DFT results

Crystal & Symmetry & Functional & Remark & Result \\
\hline
C11H14OS & P-1, no. 2 & r2SCAN+rVV10 & - & elastic constant (C11) 22.4 GPa; elastic constant (C12) 1.2 GPa; elastic constant (C13) 6.7 GPa; elastic constant (C22) 29.0 GPa; elastic constant (C23) 2.9 GPa; elastic constant (C33) 30.4 GPa \\
Y2ZnSb & Amm2 & r2SCAN+rVV10 & - & elastic constant (C11) 131 GPa; elastic constant (C12) 62.0 GPa; elastic constant (C13) 26.7 GPa; elastic constant (C22) 110 GPa; elastic constant (C23) 45.2 GPa; elastic constant (C33) 153 GPa \\
Rh2Pt & Pnma, no. 62 & r2SCAN meta-GGA & - & elastic constant (C44) 159 GPa; elastic constant (C55) 104 GPa; elastic constant (C66) 160 GPa \\
Ba2Cu(PO4)2 & C2/m, no. 12 & r2SCAN meta-GGA & - & elastic constant (C46) 4.3 GPa \\
TiTeSe4 & C2/m & r2SCAN+rVV10 & - & elastic constant (C46) -4.2 GPa \\
Ca2SnO2Se2 & C2/m & r2SCAN meta-GGA & elastically unstable & elastic constant (C11) 115 GPa; elastic constant (C12) 30.1 GPa; elastic constant (C13) 42.0 GPa; elastic constant (C22) 125 GPa; elastic constant (C23) 28.6 GPa; elastic constant (C33) 81.7 GPa \\
Ba2Hg3Pd7O14 & C2/m, no. 12 & r2SCAN meta-GGA & - & elastic constant (C46) 0.3 GPa \\
V2Se3 & P2_1/m, no. 11 & r2SCAN meta-GGA & - & elastic constant (C46) 11.0 GPa \\
Y6RuZn5 & Cmmm, no. 65 & r2SCAN meta-GGA & - & elastic constant (C11) 130 GPa; elastic constant (C12) 34.4 GPa; elastic constant (C13) 52.6 GPa; elastic constant (C22) 132 GPa; elastic constant (C23) 52.2 GPa; elastic constant (C33) 108 GPa \\
VAs2O7 & P21 & r2SCAN+U & - & elastic constant (C44) 51.7 GPa; elastic constant (C55) 32.5 GPa; elastic constant (C66) 42.5 GPa; elastic constant (C15) -26.7 GPa; elastic constant (C25) -24.9 GPa; elastic constant (C35) -23.3 GPa \\
LaRhPd & Imma & r2SCAN meta-GGA & - & elastic constant (C44) 50.2 GPa; elastic constant (C55) 45.8 GPa; elastic constant (C66) 24.8 GPa \\
TaPd6Cu & P4/mmm, no. 123 & r2SCAN meta-GGA & - & elastic constant (C11) 247 GPa; elastic constant (C12) 170 GPa; elastic constant (C13) 167 GPa; elastic constant (C33) 240 GPa; elastic constant (C44) 103 GPa; elastic constant (C66) 104 GPa \\
Ti3Te & P2_1/m, no. 11 & r2SCAN meta-GGA & - & elastic constant (C44) 82.0 GPa; elastic constant (C55) 50.7 GPa; elastic constant (C66) 76.4 GPa; elastic constant (C15) 11.2 GPa; elastic constant (C25) -3.7 GPa; elastic constant (C35) -20.8 GPa \\
La4PtAg & F-43m, no. 216 & r2SCAN meta-GGA & - & elastic constant (C11) 61.0 GPa; elastic constant (C12) 39.8 GPa; elastic constant (C44) 14.9 GPa \\
LaZn6Ga2 & P4/mmm & r2SCAN meta-GGA & - & elastic constant (C11) 160 GPa; elastic constant (C12) 19.8 GPa; elastic constant (C13) 69.3 GPa; elastic constant (C33) 97.3 GPa; elastic constant (C44) 54.9 GPa; elastic constant (C66) 40.7 GPa \\
LiCo(SO4)(OH) & P2_1/c, no. 14 & r2SCAN+U & - & elastic constant (C11) 76.8 GPa; elastic constant (C12) 35.5 GPa; elastic constant (C13) 42.2 GPa; elastic constant (C22) 123 GPa; elastic constant (C23) 54.4 GPa; elastic constant (C33) 113 GPa \\